* W2Al3 (space group I4/mmm): PBEsol c33 291.4 GPa, c44 110.8 GPa, directionally averaged bare plasma frequency 4.525 eV, ab-plane unscreened plasma frequency 4.762 eV, intraband plasma frequency ω_p (E ∥ c) 4.008 eV, direction-averaged ρλ 12.22 10⁻¹⁶ Ω m²
* cooperite (PtS): PBEsol c33 329.1 GPa, c44 28.49 GPa, VRH Poisson's ratio 0.395, polycrystalline P-wave velocity 4.346 km s⁻¹, isotropic aggregate V_S 1.811 km s⁻¹, Debye temperature from elastic constants 231.6 K
* SnSi5 (space group I-4m2): PBEsol c33 131.9 GPa, c44 60.57 GPa, VRH Poisson's ratio 0.244, H_V (empirical estimate) 7.600 GPa, polycrystalline P-wave velocity 6.770 km s⁻¹, isotropic aggregate V_S 3.942 km s⁻¹
* wurtzite BP, +3% uniaxial strain along [0001]: PBEsol c33 395.6 GPa, c44 129.8 GPa, energy difference ΔE with respect to the unstrained lattice 14.02 meV atom⁻¹, σ (uniaxial, tension positive) 12.66 GPa, VRH Poisson's ratio 0.114, polycrystalline P-wave velocity 11.13 km s⁻¹; vs observed: unstrained BP (F-43m): Poisson's ratio = 0.19
* Ba2NH (space group R-3m), +0.5% biaxial strain in the (0001) plane: PBEsol c33 53.52 GPa, c44 19.73 GPa, energy difference ΔE with respect to the unstrained lattice 0.232 meV atom⁻¹, mean in-plane stress σ_∥ (positive = tensile) 0.421 GPa, VRH Poisson's ratio 0.253, polycrystalline P-wave velocity 3.532 km s⁻¹
* chalcopyrite AgInS2: PBEsol c33 75.13 GPa, c44 23.08 GPa, VRH Poisson's ratio 0.381, polycrystalline P-wave velocity 4.120 km s⁻¹, isotropic aggregate V_S 1.805 km s⁻¹, Debye temperature from elastic constants 210.8 K; vs observed: Debye temperature = 201 K (chalcopyrite)
* ordered Ga0.5In0.5N (space group P-4m2): PBEsol c33 219.4 GPa, c44 103.8 GPa, VRH Poisson's ratio 0.300, H_V (empirical estimate) 11.03 GPa, polycrystalline P-wave velocity 6.215 km s⁻¹, isotropic aggregate V_S 3.323 km s⁻¹
* VTaNb2C4 (space group I-4m2): PBEsol c33 704.5 GPa, c44 176.7 GPa, VRH Poisson's ratio 0.228, polycrystalline P-wave velocity 8.152 km s⁻¹, isotropic aggregate V_S 4.841 km s⁻¹, Debye temperature from elastic constants 728.5 K